{"compound": "Mn3VO8", "space_group": "Cmc21", "method": "r2SCAN+U shifted to the HSE06 gap", "computed optical absorption onset relative to E_g [eV]": 0.05, "lowest photon energy with direct absorption coefficient α_dir ≥ 10 μm⁻¹ [eV]": 2.35, "direct optical absorption coefficient α at λ = 589 nm [per μm]": 0.00, "ideal solar cell efficiency η (thickness L = 0.5 μm, direct absorption) [%]": 16.0}
{"compound": "Ta4C3N", "space_group": "Pm-3m", "system": "dilute Ge solute", "method": "r2SCAN meta-GGA", "remark": "it replaces Ta", "enthalpy of dissolution per solute atom at saturation [eV]": 2.80, "misfit volume ΔV [Å³ per solute atom]": 0.5}
{"compound": "Sr2SmSbO6", "space_group": "No. 14", "system": "Sm-site vacancy, in the growth regime where the defect forms most readily", "method": "r2SCAN with HSE06 band edges", "formation energy at the VBM for charge state +3 [eV]": 1.41, "formation energy at the VBM for charge state +2 [eV]": 2.49, "formation energy at the VBM for charge state +1 [eV]": 3.57, "formation energy at the VBM for charge state 0 [eV]": 4.83, "formation energy at the VBM for charge state -2 [eV]": 7.46, "formation energy at the VBM for charge state -3 [eV]": 9.25}
{"compound": "BaNiSe3", "space_group": "No. 194", "method": "DFT (PBEsol)", "formation enthalpy [eV atom⁻¹]": -0.90}
{"compound": "(001)-oriented GdFeO3-type barium zirconium sulfide surface", "method": "r2SCAN+rVV10", "specific surface energy [J m⁻²]": 0.76}
{"compound": "zinc oxysulfate", "space_group": "No. 11", "system": "substitutional N on the O site, 2e (0.13, 0.25, 0.01)", "method": "r2SCAN with HSE06 band edges", "number of unpaired electrons per defect of charge +1": 2, "number of unpaired electrons per defect of charge 0": 1, "number of unpaired electrons per defect of charge -1": 0.00}
{"compound": "tin(IV) selenite", "space_group": "No. 14", "method": "r2SCAN meta-GGA", "percent change in lattice parameter a per 1% change in volume": 0.34, "percent change in lattice parameter b per 1% change in volume": 0.22, "percentage lattice strain Δc/c at 1% volume dilatation": 0.71}
{"compound": "Zn2SSe", "space_group": "No. 156", "method": "DFT (PBEsol)", "wavenumber of the lowest-lying optical phonon at the Brillouin zone centre (negative if imaginary) [cm^-1]": 60.08, "average lattice thermal conductivity at 300 K [W/(m·K)]": 17.47, "lattice contribution to the thermal conductivity normal to the c axis at 300 K [W/(m·K)]": 17.75, "c-axis component of the lattice thermal conductivity tensor at 300 K [W/(m·K)]": 16.91, "average lattice thermal conductivity of the isotopically pure crystal at 300 K [W/(m·K)]": 18.30}
{"compound": "Na2PaUO6", "space_group": "P21/c", "method": "HSE06 hybrid DFT", "computed direct band gap [eV]": 3.89}
{"compound": "CaAlAtO6", "space_group": "No. 163", "method": "r2SCAN meta-GGA", "electron effective mass in the ab plane [m₀]": 0.59, "electron effective mass along the c axis [m₀]": 1.6}
{"compound": "TbTmAg2O4", "space_group": "No. 164", "method": "HSE06 hybrid DFT", "remark": "4f levels left out", "computed direct band gap [eV]": 4.22}
{"compound": "(001)-oriented Sr2CoO3 surface", "space_group": "No. 71", "method": "r2SCAN+rVV10", "specific surface energy [J m⁻²]": 0.81}